First-principles data

* TlCaO2Br [P21/m]: DFT (r2SCAN) formation energy -1.72 eV per atom
* IrSbTe [No. 31]: DFT (r2SCAN) formation energy -0.50 eV per atom
* Pu3Ge [No. 99]: PET-OMat-S (machine-learned potential) (remark: doubtful) formation energy -0.40 eV per atom
* ZnSb2O6 [No. 162]: DFT (r2SCAN) formation energy -1.52 eV per atom
* InCu3Au2 [No. 187]: SevenNet-l3i5 (machine-learned potential) formation energy 0.10 eV per atom
* Cr2CdS4 thiospinel: B3LYP formation energy -1.03 eV per atom
* PuZnPb2O8 [No. 12]: DFT (r2SCAN) formation energy -1.58 eV per atom
* Mg4RbAs2P [No. 123]: r2SCAN+rVV10 formation energy -0.80 eV per atom
* MoCrB2 [Amm2]: AM05 (remark: doubtful: it includes the strain energy of another functional's geometry) formation energy -0.55 eV per atom
* C4Cl6 [No. 12]: PET-MAD-S 1.6+D3(BJ) (machine-learned potential) formation energy 0.04 eV per atom
* Hf2Sb3Te [Pnnm]: DFT (r2SCAN) formation energy -0.49 eV per atom
* UMgKCl6 [No. 163]: r2SCAN+U formation energy -2.21 eV per atom